With r2SCAN, we obtain for Mn2FeZnC (P4/mmm) a shear modulus μ of 75.4 GPa, an elastic modulus of 190 GPa, a Poisson ratio of 0.26, a ρ_calc of 6.75 g/cc, a bulk modulus of elasticity of 134 GPa and a universal elastic anisotropy index of 0.36.
With r2SCAN, we obtain for CaPt2AuO6 (Cmmm) a shear modulus μ of 53.3 GPa, an elastic modulus of 146 GPa, a Poisson ratio of 0.37, a ρ_calc of 9.75 g/cc, a bulk modulus of elasticity of 191 GPa and a universal elastic anisotropy index of 0.67.
With r2SCAN, we obtain for fluorite-type TbH2 a shear modulus μ of 56.9 GPa, an elastic modulus of 140 GPa, a Poisson ratio of 0.23, a ρ_calc of 7.49 g/cc, a bulk modulus of elasticity of 86.9 GPa and a universal elastic anisotropy index of 0.56. Experiment gives it a density of 7.4 g/cm³ (fluorite).
With r2SCAN, we obtain for RuRh2Ga3 (P4/mmm) a shear modulus μ of 96.3 GPa, an elastic modulus of 252 GPa, a Poisson ratio of 0.31, a ρ_calc of 10.6 g/cc, a bulk modulus of elasticity of 217 GPa and a universal elastic anisotropy index of 0.00.
Calculations on CaAlIrO6 (P-31c) with r2SCAN yield a shear modulus μ of 51.8 GPa, an elastic modulus of 135 GPa, a Poisson ratio of 0.30, a ρ_calc of 5.41 g/cc, a bulk modulus of elasticity of 106 GPa and a universal elastic anisotropy index of 1.2.
With r2SCAN, we obtain for Hf4FeNi (I422) a shear modulus μ of 28.7 GPa, an elastic modulus of 79.9 GPa, a Poisson ratio of 0.39, a ρ_calc of 12.7 g/cc, a bulk modulus of elasticity of 126 GPa and a universal elastic anisotropy index of 3.0.
Calculations on Zr2Ta4Al7 (R-3m) with r2SCAN yield a shear modulus μ of 99 GPa and an elastic modulus of 242 GPa.
With r2SCAN, we obtain for LaIn2Ge (P4/mmm) a shear modulus μ of 32.4 GPa, an elastic modulus of 82.4 GPa, a Poisson ratio of 0.27, a ρ_calc of 7.23 g/cc, a bulk modulus of elasticity of 60.1 GPa and a universal elastic anisotropy index of 0.08.
With r2SCAN, we obtain for Er(SO4)(OH) (P21/c) a shear modulus μ of 44.7 GPa, an elastic modulus of 112 GPa, a Poisson ratio of 0.25, a ρ_calc of 5.40 g/cc, a bulk modulus of elasticity of 72.7 GPa and a universal elastic anisotropy index of 0.45.
Calculations on CaDyLuTa2WN6 (C2221) with r2SCAN yield a shear modulus μ of 183 GPa and an elastic modulus of 445 GPa.
With r2SCAN, we obtain for ErPt3 (Pm-3m) a shear modulus μ of 82.2 GPa, an elastic modulus of 216 GPa, a Poisson ratio of 0.32, a ρ_calc of 18.6 g/cc, a bulk modulus of elasticity of 196 GPa and a universal elastic anisotropy index of 0.26.
With r2SCAN, we obtain for DyMnGe (Pnma) a shear modulus μ of 51 GPa.
Calculations on Ag2NiRhO4 (P2/m) with r²SCAN+U yield a shear modulus μ of 38.2 GPa, an elastic modulus of 105 GPa, a Poisson ratio of 0.38, a ρ_calc of 7.46 g/cc, a bulk modulus of elasticity of 141 GPa and a universal elastic anisotropy index of 4.6.
With r2SCAN, we obtain for CaIr2Al3 (Cmcm) a shear modulus μ of 48.5 GPa, an elastic modulus of 126 GPa, a Poisson ratio of 0.30, a ρ_calc of 7.72 g/cc, a bulk modulus of elasticity of 98.5 GPa and a universal elastic anisotropy index of 1.4.
Calculations on Mg3In2 (R-3m) with r2SCAN yield a shear modulus μ of 19.3 GPa, an elastic modulus of 50.6 GPa, a Poisson ratio of 0.31, a ρ_calc of 4.32 g/cc, a bulk modulus of elasticity of 44.8 GPa and a universal elastic anisotropy index of 0.25.
With r2SCAN, we obtain for Zr3ZnC (Cmcm) a shear modulus μ of 76.8 GPa, an elastic modulus of 192 GPa, a Poisson ratio of 0.25, a ρ_calc of 6.57 g/cc, a bulk modulus of elasticity of 129 GPa and a universal elastic anisotropy index of 0.17.